According to HSE12, orthorhombic MgGa2Te4 (No. 40) (remark: doubtful: it includes the strain energy of another functional's geometry) has a relative energy vs. I-42m ordering of 8.043 meV/atom.